Crystal & Symmetry & Functional & Remark & Result \\
\hline
orthorhombic Cu2K3O4 & Cmcm & r²SCAN & - & phonon free energy Fph(50 K) 50 meV per atom; phonon free energy Fph(100 K) 48 meV per atom; phonon free energy Fph(200 K) 34 meV per atom; phonon free energy Fph(298 K) 11 meV per atom; phonon free energy Fph(600 K) -97 meV per atom; phonon free energy Fph(1000 K) -299 meV per atom \\
monoclinic AlGa2Hf2 & C2/m & r²SCAN & - & mean atoms-in-molecules (AIM) charge on Hf 1.28 e; mean atoms-in-molecules (AIM) charge on Ga -1.64 e; mean atoms-in-molecules (AIM) charge on Al 0.72 e \\
triclinic V3TeI4Br3 & P1 & r²SCAN+U+rVV10 & - & calculated smallest valence-to-conduction band separation at the same k-point 0.65 eV; calculated Eg (with SOC) 0.39 eV \\
non-crystalline Si29.5Ca13.2O27.5N29.8 & - & r²SCAN+rVV10 & a learned potential made the glass & κ_min (Cahill-Pohl, 300 K) 1.2 W m-1 K-1; high-temperature amorphous limit of thermal conductivity (Cahill–Pohl) 1.5 W m-1 K-1; longitudinal sound velocity vl 7.14 km s⁻¹; S-wave velocity 3.99 km s⁻¹ \\